First-principles data

formula & symmetry & case & theory & remark & result \\
\hline
IrMn5Ti6 & Immm & - & DFT (r2SCAN) & - & Curie point Tc 788 K; TMF 964 K; Curie–Weiss θ 962 K \\
Y4IrSeS2 & P2/m & - & DFT (r2SCAN) & - & absorption cross section per unit volume of a small sphere in water from 400 to 700 nm 14 μm²/μm³; absorption cross section per unit volume of a small sphere in water from 700 to 1350 nm 17 μm²/μm³ \\
O4TiV & I-4m2 & +1.5% biaxial strain in the (001) plane, other dimensions held & DFT (r2SCAN) & - & nearest-neighbor distance averaged over all atoms 1.942 Å; shortest Ti–neighbor distance in the first coordination shell 1.951 Å; first-shell Ti bond distance (max.) 2.001 Å \\
MgRuIr6 & P4/mmm & - & DFT (r2SCAN) & - & density of states at the Fermi energy including spin-orbit interaction 0.69 per eV per atom; atomisation energy per atom including spin-orbit effects 5.91 eV atom⁻¹ \\
marcasite-type RuP2 & Pnnm & - & HSE06 + spin-orbit coupling & - & intrinsic a-axis conductivity per unit relaxation time (σa/τ) at T = 600 K 0.00040 ×10¹⁸ per Ω m s; intrinsic a-axis conductivity per unit relaxation time (σa/τ) at T = 900 K 0.022 ×10¹⁸ per Ω m s; conductivity-to-relaxation-time ratio (undoped, b direction, 600 K) 0.00037 ×10¹⁸ per Ω m s; conductivity-to-relaxation-time ratio (undoped, b direction, 900 K) 0.021 ×10¹⁸ per Ω m s; c-axis electrical conductivity per relaxation time σ/τ of the undoped material at 600 K 0.00036 ×10¹⁸ per Ω m s; c-axis electrical conductivity per relaxation time σ/τ of the undoped material at 900 K 0.020 ×10¹⁸ per Ω m s \\
rock salt strontium telluride & - & Te vacancy (V_Te), in the growth that favours it most & r2SCAN+rVV10 with HSE06 band edges & further charges may be stable & formation energy at the VBM for charge state +2 -2.47 eV; formation energy at the VBM for charge state +1 -1.46 eV; formation energy at the VBM for charge state 0 0.59 eV \\
SrRhO & P42/mmc & - & optB88-vdW & - & D(E) averaged from about 0.4 eV below to about 0.4 eV above EF 0.699 states/eV per atom \\
Al8Bi2GaInSb8 & P3m1 & - & r2SCANh & - & total magnetic moment per atom 0.00 Bohr magnetons per atom \\
CoLaTa & P4/nmm & - & DFT (r2SCAN) & - & perceptual lightness L* 77; CIE a* 2; b* -5; chroma C* 6 \\
KO6PtTe & P312 & - & DFT (r2SCAN) & - & nearest-neighbour Te–O distance 1.95 Å; nearest-neighbour Pt–O distance 1.98 Å; nearest-neighbour K–O distance 2.74 Å \\
Cmcm InVO4(112) on Cmcm TlI(010) & - & - & r2SCAN+rVV10 with HSE06 band edges & - & valence-band offset (InVO4 minus TlI) -2.42 eV; conduction-band offset (InVO4 minus TlI) -0.0186 eV \\
Ba3La2Ge3O12 & Ia-3d & temperature: 300 & Boltzmann equation in PET-MAD, on a structure that the potential relaxed and DFT didn't & - & wave-like tunneling fraction of κL at 300 K from the Boltzmann transport equation with a machine learning potential 27.20 %; fraction of the scattering of heat-carrying phonons arising from four-phonon (4ph) processes at 300 K in a Boltzmann transport calculation with a machine learning interatomic potential (MLIP) 4.2 %; phonon mean free path at 50% cumulative lattice thermal conductivity at 300 K (BTE, machine-learning potential) 27.6 nm; MLIP lattice thermal conductivity in the a direction at 300 K from the phonon BTE 2.16 W/m·K; MLIP-based phonon thermal conductivity in the b direction at 300 K from Boltzmann transport theory 2.16 W/m·K; lattice thermal conductivity along the c axis at 300 K (BTE, MLIP) 2.16 W/m·K \\
CdSn2Te3 & I4/mmm & - & DFT-PBEsol & - & formation energy per atom -0.28 eV atom⁻¹ \\
Ga5Pd2Sc4 & P2/m & - & DFT (r2SCAN) & - & scandium 3d density of states at the Fermi energy per eV per scandium atom 0.74; palladium 4d density of states at the Fermi energy per eV per palladium atom 0.10; gallium 4s density of states at the Fermi energy per eV per gallium atom 0.033; gallium 4p density of states at the Fermi energy per eV per gallium atom 0.36 \\
C10H16Cl5Cu3N4Se2 & C2/c & - & r2SCAN+rVV10 & - & n(C 2p) per atom summed over filled states 2.7; occupied C 2p band centre relative to the VBM -7.09 eV; n(Se 4p) per atom summed over filled states 3.9; occupied Se 4p band centre relative to the VBM -4.16 eV; n(Cl 3p) per atom summed over filled states 5.6; occupied Cl 3p band centre relative to the VBM -4.15 eV \\
melt-quenched amorphous B0.427C0.348N0.225:H (11 at.% H, mass density 3.148 g cm⁻³) & - & - & DFT (r2SCAN) & a learned potential made the glass & static relative permittivity εr 9.298 \\